Calculated properties

| Formula | Space group | Functional | Conventional cell volume [Å³] | Number of formula units Z |
|---|---|---|---|---|
| NbWS4 | Cm | GFN1-xTB (tight binding) | 195.7 | 2 |